Simulation summary

- NpPaMnO₆ (C2/c, monoclinic): r2SCAN+U unit cell volume (36 atoms) 526.0 Å³
- PdTiTe₄ (P3̄m1, trigonal): OFR2 unit cell volume 156.2 Å³, number of atoms in the cell 6
- W₂NbHfSi₄ (Pmm2, orthorhombic): GGA-PBE unit cell volume (8 atoms) 127.6 Å³
- Ti5Re21Si3 (R3m): r2SCAN meta-GGA unit cell volume (hexagonal axes, Z = 3) 1290 Å³, volume per atom 14.83 Å³
- IrCo₃B₄ (Pm, monoclinic): r2SCAN meta-GGA unit cell volume (8 atoms) 66.08 Å³
- Al₇Li₂O₂N₆F (I4̄m2, tetragonal): r2SCAN meta-GGA unit cell volume 369.4 Å³, number of formula units Z 2
- BaH₂S₄ (P2₁, monoclinic): rev-vdW-DF2 unit cell volume (14 atoms) 283.6 Å³
- CrFeCu₂O₄ (R3̄m, rhombohedral): r2SCAN+U unit cell volume (hexagonal axes, Z = 3) 268.6 Å³, volume per atom 11.19 Å³
- ZrKCs₂OF₅ (I4mm, tetragonal): r2SCAN meta-GGA unit cell volume (Z = 2) 401.8 Å³
- NbS₂ICl (P1̄, triclinic): r2SCAN+rVV10 unit cell volume 252.1 Å³, number of formula units Z 2
- CoFeRh₈ (Cmmm, orthorhombic): GGA-PBEsol unit cell volume (20 atoms) 259.7 Å³
- Ni₅Sc (Cmmm, orthorhombic): GGA-PBEsol unit cell volume 147.9 Å³, number of atoms in the cell 12